Within GGA-PBEsol, marcasite-type FeP2 (space group Pnnm) is found to have a unit cell volume of 73.70 Å³, a number of atoms in the cell of 6 and a volume per atom of 12.28 Å³.
Within r2SCAN meta-GGA, La1 S4 Sc2 (space group #63) is found to have a cell volume V of 595.8 Å³ and a number of formula units Z of 4.
Within HSE06 hybrid DFT, Al1 Ga1 O3 (space group #15) is found to have a unit-cell volume (Z = 8) of 391.9 Å³.
Ge1 O4 Sn1 (space group #113) was studied in r²SCAN+rVV10, where its unit cell volume (12 atoms) equals 127.1 Å³.
Within r²SCAN+rVV10, AgMnP2Se6 (space group C2) is found to have a unit cell volume of 470.6 Å³ and a number of atoms in the cell of 20.
Na1 O1 Tl1 (space group #62) was studied in r²SCAN+rVV10, where its cell volume V equals 230.3 Å³, its number of atoms in the cell equals 12 and its volume per atom equals 19.19 Å³.
Ge5 Si1 V2 W1 (space group #1) was studied in r2SCAN meta-GGA, where its volume of the conventional unit cell equals 129.1 Å³ and its number of formula units Z equals 1.
Within GGA-PBEsol, orthorhombic Ag<sub>3</sub>Sn is found to have a unit cell volume of 145.3 Å³ and a number of atoms in the cell of 8.